DFT results

At the r2SCAN level, tetragonal SrIr2Ga2 in P4/nmm shows a reflectivity (450 nm) of 56 %, a reflectivity (550 nm) of 59 %, a reflectivity (633 nm) of 58 % and a reflectivity (650 nm) of 58 %.
According to r2SCAN, tetragonal HfTiRuRh in P4mm has a reflectivity (450 nm) of 49 %, a reflectivity (550 nm) of 47 %, a reflectivity (633 nm) of 46 % and a reflectivity (650 nm) of 46 %.